Simulation summary

crystal & symmetry & system & method & remark & result \\
\hline
RbICl$_{4}$ & I4/mcm & - & r²SCAN+rVV10 & - & average volume per atom 33.2 Å³ per atom \\
BiCu$_{7}$O$_{12}$ & Im$\bar{3}$ & - & r²SCAN+U & - & modulus of rigidity 95 GPa; Young's modulus 245 GPa \\
yttrium sulfide & P2$_{1}$/m & in the unit cell of Bi$_{2}$S$_{3}$ & MACE-MPA-0 (machine-learned potential) & - & bulk modulus 17 GPa \\
Zr2Ir & I4/mcm & - & r²SCAN & - & optical absorption per unit volume of a small spherical particle in water between 400 and 700 nm 14 μm²/μm³; optical absorption per unit volume of a small spherical particle in water between 700 and 1350 nm 5.1 μm²/μm³ \\
Na3Ce2(CO3)4F & P63/mmc & - & r²SCAN+U & - & magnetic moment at the Ce site 0.95 μ_B \\
ordered MgTe$_{0.5}$Se$_{0.5}$ & R$\bar{3}$m & - & r²SCAN & - & electron occupation of the 5s subshell per tellurium atom 1.9; DOS-weighted average of E − E$_{VBM}$ over occupied Te 5s states -10.80 eV; electron occupation of the 5p subshell per tellurium atom 5.4; DOS-weighted average of E − E$_{VBM}$ over occupied Te 5p states -2.31 eV; electron occupation of the 4p subshell per selenium atom 5.4; DOS-weighted average of E − E$_{VBM}$ over occupied Se 4p states -3.03 eV \\
ZnIn$_{2}$SnSb$_{4}$ (101) surface & I$\bar{4}$2m & half a layer of Zn termination above Sb, from the bulk band edges & HSE06 & - & valence band maximum below the vacuum level 4.69 eV \\
Tl$_{3}$Ce$_{2}$PuS$_{6}$ & C2/m & - & r²SCAN+rVV10 & - & energy above the hull (EAH) 0.0 meV/atom; cohesive energy 4.78 eV per atom; density ρ 6.64 g/cc \\
Cu$_{3}$Ni$_{3}$Se$_{8}$ & R$\bar{3}$m & - & r²SCAN+SOC & - & orbital moment μ$_{L}$ of Ni for spins parallel to the c axis 0.030 μ_B; Ni orbital magnetic moment (spin quantization axis along a) 0.031 μ_B \\
Ba$_{2}$Mg$_{3}$H$_{10}$ & C2/m & at 600 kelvin & r²SCAN & - & κ$_{L}$ 2.2 W/mK; lattice thermal conductivity without isotope scattering 2.3 W/mK; lattice thermal conductivity of a polycrystal with 100 nm grains 1.9 W/mK; lattice contribution to the thermal diffusivity 0.87 mm²/s; isochoric volumetric heat capacity 2.55 MJ/(m³ K); heat-capacity-weighted anharmonic linewidth (% of frequency) 7.5 \\
Ag2 Hg1 S2 Sn1 Te2 & C2 & - & r²SCAN+rVV10 & - & effective mass of holes at 18° to the ab-plane normal 0.61 m0; hole effective mass along the b axis 0.67 m0; hole band mass in a direction inclined at 18° to [100] 1.0 m0 \\
double perovskite Ba2MgUO6 & - & - & r²SCAN & has imaginary modes & maximum phonon frequency 751 1/cm \\
YRu$_{2}$Zn$_{20}$ (110) surface & Fd$\bar{3}$m & 5 Zn termination above 2 Zn and, on the other side, YRuZn$_{5}$ termination above 5 Zn & r²SCAN & - & avg. surface energy γ$_{s}$ 1.38 J/m2; mean direction-averaged surface stress (tensile positive) 0.9 N/m \\
Tl$_{6}$AtBr$_{5}$ & C2/m & - & r²SCAN+rVV10 & - & effective mass of holes in the [10$\bar{1}$] direction 0.34 m0; hole effective mass along the b axis 0.50 m0; effective mass of holes at an angle of 2° to [101] 0.52 m0 \\
Th$_{2}$Re$_{2}$Si$_{2}$C & C2/m & - & r²SCAN+SOC & The undoped crystal's own electrons and holes change the coefficient by 10 μV/K or more up to 10²¹ per cm³ at 300 K, up to 10²¹ at 600 K and up to 10²¹ at 900 K, and the second set's often at heavier doping and lower temperature too. Those values, of which some even have their sign reversed, hang on the overlap, and on giving electrons and holes the same relaxation time. r2SCAN can close a real gap. HSE06 gives these bands no gap & Seebeck coefficient along the most conductive principal axis at 300 K without doping -15 μV/K; Seebeck coefficient along the most conductive principal axis at 600 K without doping -17 μV/K; Seebeck coefficient along the most conductive principal axis at 900 K without doping -20 μV/K; 300 K undoped thermopower along the axis of second-highest σ -25 μV/K; 600 K undoped thermopower along the axis of second-highest σ -42 μV/K; 900 K undoped thermopower along the axis of second-highest σ -48 μV/K \\
SrAgO2 & P4/mmm & - & r²SCAN & - & imaginary part of the interband dielectric function at 3 eV 1.4; imaginary part of the interband dielectric function at 5 eV 2.6 \\